First-principles data

Q: What does r2SCAN+rVV10 give for cubic In2O3(110) on cubic RuGe(110)?
A: The work of separation (WoS) is 1.82 J/m2, the minimum distance across the interface d_min is 1.80 Å and the interface dipole barrier is -0.93 eV.

Task: estimate the r2SCAN+rVV10 result for cubic ScPtSb(110) on cubic Mg2Ge(110).
Answer: work of separation (WoS) 2.01 J/m2, minimum distance across the interface d_min 2.66 Å and interface dipole barrier 0.433 eV

Task: estimate the r2SCAN+rVV10 result for Fm-3m YN(100) on Pca21 ZrO2(110), fit 2.
Answer: work of separation (WoS) 1.22 J/m2, minimum distance across the interface d_min 2.20 Å and interface dipole barrier -0.432 eV

Task: estimate the r2SCAN+rVV10 result for cubic ThN(100) on orthorhombic GeSe(001) (remark: this method failed a lab check: work of separation).
Answer: work of separation (WoS) 1.78 J/m2

Q: What does r2SCAN+rVV10 give for trigonal MgO2H2(0001) on cubic Li2Te(111), fit 2?
A: The work of separation (WoS) is 0.555 J/m2, the minimum distance across the interface d_min is 2.00 Å and the interface dipole barrier is -2.53 eV.

Q: What does r2SCAN+rVV10 give for the Li(110)/LaScO3(001) interface (remark: this method failed a lab check: a work of adhesion's change between two substrates)?
A: The interfacial cleavage energy is 1.13 J/m2, the effective work of adhesion min(W_sep, 2γ_metal) is 1.10 J/m2 and the contact angle θ is 0 degrees.

Task: estimate the r2SCAN+rVV10 result for Fm-3m CaTe(100) on P-3m1 CaMg2Sb2(10-11).
Answer: work of separation (WoS) 0.584 J/m2, minimum distance across the interface d_min 2.80 Å and interface dipole barrier -0.278 eV

Task: estimate the r2SCAN+rVV10 result for hexagonal Nb2AlC(0001) on orthorhombic SrHfO3(001) (remark: this method failed a lab check: work of separation).
Answer: work of separation (WoS) 2.18 J/m2

Task: estimate the r2SCAN+rVV10 result for hexagonal CdSe(11-20) on orthorhombic Ca2SiO4(100).
Answer: work of separation (WoS) 0.554 J/m2, minimum distance across the interface d_min 2.28 Å and interface dipole barrier 2.43 eV

Q: What does r2SCAN+rVV10 give for Sb(0001) on Mo-ended Mo3Si(001) (A15 structure)?
A: The interfacial cleavage energy is 2.20 J/m2, the effective work of adhesion min(W_sep, 2γ_metal) is 0.60 J/m2, the contact angle θ is 0 degrees and the separation between the metal and substrate slabs is 1.26 Å.

Task: estimate the r2SCAN+rVV10 result for tetragonal HfH2(112) on rhombohedral TiNb3O6(11-20) (remark: this method failed a lab check: work of separation).
Answer: work of separation (WoS) 1.34 J/m2

Task: estimate the r2SCAN+rVV10 result for Fm-3m BaS(100) on P42/mnm MgTa2O6(100).
Answer: work of separation (WoS) 0.889 J/m2, minimum distance across the interface d_min 2.49 Å and interface dipole barrier -2.63 eV

Task: estimate the r2SCAN+rVV10 result for Fd-3m CoCr2O4(110) on F-43m InAs(110).
Answer: work of separation (WoS) 1.17 J/m2, minimum distance across the interface d_min 2.14 Å and interface dipole barrier 0.0891 eV

Q: What does r2SCAN+rVV10 give for tetragonal Ta2Si(101) on fcc Cu(100), fit 2?
A: The work of separation (WoS) is 3.85 J/m2, the minimum distance across the interface d_min is 2.33 Å and the CPD is -0.551 eV.

Task: estimate the r2SCAN+rVV10 result for Fm-3m CoSi2(110) on I4/mmm Hf3Te2(001).
Answer: work of separation (WoS) 0.71 J/m2, minimum distance across the interface d_min 2.64 Å and CPD 0.87 eV

Task: estimate the r2SCAN+rVV10 result for cubic CoSi2(110) on cubic Sr3SnO(110).
Answer: work of separation (WoS) 1.39 J/m2, minimum distance across the interface d_min 3.10 Å and CPD 3.23 eV